Computed values

1. Mg4Te3S [Cm]: r2SCAN+rVV10 conventional cell volume 484.3 Å³, number of formula units Z 2, volume per atom 30.27 Å³
2. FeAsTe [P21/c]: r2SCAN meta-GGA conventional cell volume 215.0 Å³, number of formula units Z 4
3. MoZrTi2O8 [P422]: DFT (PBEsol) conventional cell volume 120.3 Å³, number of atoms in the cell 12
4. HfTiO4 [I-4m2]: SevenNet-l3i5 (machine-learned potential) conventional cell volume 155.5 Å³, number of atoms in the cell 12
5. TiBr3Cl [P2]: PBE+D3(BJ) conventional cell volume (10 atoms) 283.2 Å³
6. MoCoBe [Cmcm]: r2SCAN meta-GGA conventional cell volume (Z = 8) 270.0 Å³, volume per atom 11.25 Å³
7. Mg3Au4Zn [P4/mmm]: DFT (PBEsol) conventional cell volume 134.3 Å³, number of formula units Z 1
8. LiVOsSn [F-43m]: DFT (PBEsol) conventional cell volume (16 atoms) 232.7 Å³, volume per atom 14.55 Å³
9. PdRh5Se8 [F-43m]: r2SCAN meta-GGA conventional cell volume 1110 Å³, number of formula units Z 4
10. ThTe2I2 [C2/m]: vdW-DF3-opt2 conventional cell volume 780.4 Å³, number of atoms in the cell 20, volume per atom 39.02 Å³
11. SnPbAuI7 [P1]: r2SCAN-L conventional cell volume (10 atoms) 402.2 Å³
12. Ti2VPd3Ge3 [Amm2]: r2SCAN+SOC (remark: not the ground state; doubtful) conventional cell volume 274.3 Å³, number of atoms in the cell 18